Simulation summary

| Formula | Symmetry | Method | Result |
|---|---|---|---|
| B2 Mo₀.₅W₀.₅ | - | DFT-r2SCAN | unit cell volume (2 atoms) 31.55 Å³ |
| orthorhombic germanium monosulfide | - | r2SCAN+rVV10 | conventional cell volume 167.9 Å³; number of atoms in the cell 8 |
| pyrite-type zinc diselenide | Pa3̄ | PET-MAD-S 1.6 (machine-learned potential) | volume of the unit cell 250.0 Å³; number of atoms in the cell 12; volume per atom 20.83 Å³ |
| rhombohedral barium stannate | R3̄c | rigid-ion Morse (force field) | conventional cell volume (hexagonal axes, Z = 6) 421.2 Å³ |
| tetragonal Ag-Rh-Ni compound Ag₄RhNi | I422 | DFT-r2SCAN | conventional cell volume 197.7 Å³; number of formula units Z 2 |
| orthorhombic Fe-Co-Pt compound Fe₂Co₃Pt₃ | Pmmm | MACE-MPA-0 (machine-learned potential) | unit cell volume 106.0 Å³; number of formula units Z 1 |
| trigonal AsGa₂N | P3m1 | DFT-PBE | volume of the conventional unit cell (Z = 1) 71.11 Å³ |
| K2NiF4-type Ba₂O₄Zr | - | LAK | unit cell volume (14 atoms) 243.3 Å³ |
| rhombohedral zinc palladium fluoride ZnPdF₆ | R3̄ | DFT-r2SCAN | unit-cell volume (hexagonal axes, Z = 3) 289.9 Å³ |
| tetragonal magnesium ruthenium silicide MgRuSi | P4/nmm | DFT-r2SCAN | conventional cell volume (Z = 2) 99.96 Å³; volume per atom 16.66 Å³ |
| tetragonal cesium rhodium fluoride Cs₂RhF₅ | P4/mmm | DFT-r2SCAN | unit-cell volume (8 atoms) 174.4 Å³ |
| Bi2GaAlO6 | P-6m2 | SevenNet-0+D3(BJ) (machine-learned potential) | conventional cell volume 132.3 Å³; number of formula units Z 1; volume per atom 13.23 Å³ |
| ScAgSi2 | P4/nmm | DFT-HSE06 | unit cell volume 134.8 Å³; number of atoms in the cell 8; volume per atom 16.85 Å³ |
| orthorhombic strontium lead lanthanum fluoride SrPbLaF₇ | Imm2 | DFT-r2SCAN | cell volume (20 atoms) 299.8 Å³ |
| tetragonal AsCo₄Ga₂Nb₄Sb | I4̄ | DFT-PBEsol | unit cell volume 372.2 Å³; number of formula units Z 2 |
| monoclinic nickel antimonide Ni₃Sb₄ | C2/m | DFT-PBEsol | unit cell volume 255.1 Å³; number of atoms in the cell 14 |
| tellurium-I | - | DFT-PBE | cell volume 105.0 Å³; number of atoms in the cell 3 |
| orthorhombic As₃In₅Sb₂ | Imm2 | PET-MAD-S 1.6 (machine-learned potential) | cell volume 617.4 Å³; number of formula units Z 2 |
| wüstite (iron(II) oxide) | - | vdW-DF2 | cell volume V 84.48 Å³; number of formula units Z 4; volume per atom 10.56 Å³ |
| trigonal hafnium tantalum niobium nitride HfTaNbN₃ | P3m1 | PET-OMat-S (machine-learned potential) | cell volume V (6 atoms) 67.11 Å³ |
| trigonal AsGa₃PSb | P3m1 | MACE-MPA-0 (machine-learned potential) | unit cell volume (Z = 1) 148.0 Å³; volume per atom 24.67 Å³ |
| hexagonal Gd-Ag-Pb compound GdAgPb | P6₃/mmc | DFT-PBE | volume of the unit cell (6 atoms) 153.3 Å³; volume per atom 25.55 Å³ |
| orthorhombic titanium molybdenum tantalum silicide TiMo₂TaSi₄ | Pmm2 | vdW-DF2 | conventional cell volume (8 atoms) 130.5 Å³; volume per atom 16.31 Å³ |
| cubic barium chloride | Fm3̄m | DFT-r2SCAN | unit cell volume 397.8 Å³; number of formula units Z 4; volume per atom 33.15 Å³ |